Y2CoZn (Fm-3m, no. 225) was studied in MACE-MPA-0 (machine-learned potential), where its unit cell volume (16 atoms) equals 331.0 Å³ and its volume per atom equals 20.69 Å³.
InSi (F-43m, no. 216) was studied in r²SCAN, where its volume of the unit cell (Z = 4) equals 220.9 Å³.